Simulation summary

At the r²SCAN level, Ca4Ni2RuC5 (C2/m, No. 12) shows a magnetisation of 0.018 T and a spin polarisation at Fermi level of 11 %. At the r²SCAN+U level, RbFePdF6 (P312, No. 149) shows a magnetisation of 0.22 T.